Calculations on CuZnSn (F-43m) with r2SCAN+rVV10 yield a volume of the conventional unit cell (12 atoms) of 213.4 Å³ and a volume per atom of 17.78 Å³.
Calculations on TbCrO4 (I41/amd) with r2SCAN+U yield a unit cell volume of 318.7 Å³ and a number of atoms in the cell of 24.
With MACE-MPA-0 (machine-learned potential), we obtain for Zn4Te2SeS (P-42m) a conventional cell volume of 206.5 Å³, a number of atoms in the cell of 8 and a volume per atom of 25.81 Å³.
Calculations on HfZrSi2O8 (Immm, no. 71) with GGA-PBEsol yield a unit cell volume of 245.2 Å³, a number of formula units Z of 2 and a volume per atom of 10.22 Å³.
Calculations on K2Au3Te3 (P-62m, no. 189) with r2SCAN meta-GGA yield a unit cell volume (Z = 1) of 284.7 Å³.
Calculations on Ga2STe2 (Imm2) with PET-OMat-S (machine-learned potential) yield a volume of the unit cell (10 atoms) of 301.8 Å³.
With r2SCAN meta-GGA, we obtain for B7AsO12 (P21/c, no. 14) a unit cell volume of 1052 Å³ and a number of atoms in the cell of 80.
With RPBE, we obtain for CsGaF4 (I-4m2, no. 119) a unit cell volume of 297.6 Å³ and a number of atoms in the cell of 12.
Calculations on Lu2SeS2 (Immm, no. 71) with r2SCAN+rVV10 yield a unit cell volume of 252.1 Å³ and a number of formula units Z of 2.
With r2SCAN meta-GGA, we obtain for Eu2NiRh (Amm2, no. 38) a conventional cell volume (8 atoms) of 188.2 Å³ and a volume per atom of 23.53 Å³.
Calculations on Ti3WO8 (Pm, no. 6) with r2SCAN+U yield a unit-cell volume of 259.4 Å³ and a number of atoms in the cell of 24.
Calculations on Sr2Te3 (P-1, no. 2) with AM05 yield a conventional cell volume of 184.0 Å³ and a number of formula units Z of 1.
With r2SCAN meta-GGA, we obtain for UO2Cl2 (Pnma) a cell volume of 431.2 Å³ and a number of formula units Z of 4.
With r2SCAN+rVV10, we obtain for ZrPd2Sb (P63/mmc) a unit cell volume of 147.8 Å³ and a number of formula units Z of 2.
Calculations on Sr4AsP11 (P1) with PET-OMat-S (machine-learned potential) yield a unit cell volume of 389.1 Å³ and a number of formula units Z of 1.
Calculations on KBi2Te4 (P4/mmm, no. 123) with vdW-DF-cx yield a volume of the conventional unit cell (Z = 1) of 235.3 Å³ and a volume per atom of 33.62 Å³.
With vdW-DF-cx, we obtain for AuRhCu2 (P4/mmm, no. 123) a conventional cell volume (4 atoms) of 53.75 Å³.
With SCAN, we obtain for K2CdSiTe4 (I-42m, no. 121) a volume of the conventional unit cell of 530.0 Å³, a number of formula units Z of 2 and a volume per atom of 33.13 Å³.
With r2SCAN meta-GGA, we obtain for CoIn2PbO6 (R3, no. 146) a unit cell volume (hexagonal axes, Z = 3) of 376.6 Å³ and a volume per atom of 12.55 Å³.
Calculations on Y11Ni4In9 (Cmmm, no. 65) with r2SCAN meta-GGA yield a volume of the unit cell of 1135 Å³ and a number of formula units Z of 2.
Calculations on layered LiCoO2 (R-3m) with r2SCAN+D4 yield a cell volume (hexagonal axes) of 94.44 Å³, a number of formula units Z of 3 and a volume per atom of 7.870 Å³.
With GGA-PBEsol, we obtain for BiCuSeO (P4/nmm, no. 129) a unit cell volume of 135.1 Å³ and a number of formula units Z of 2.
Calculations on wurtzite GaP (P63mc) with GGA-PBEsol yield a conventional cell volume (Z = 2) of 80.40 Å³.
With PET-OMAD-S (machine-learned potential), we obtain for BaSr3 (Fm-3m) a conventional cell volume (16 atoms) of 846.7 Å³.